With DFT (r2SCAN), we obtain for Ti2Bi in I4/mmm a unit-cell volume (Z = 4) of 245.4 Å³ and a volume per atom of 20.45 Å³. With DFT (PBEsol), we obtain for Ga3AlSb4 in Amm2 a unit-cell volume of 458.9 Å³ and a number of atoms in the cell of 16.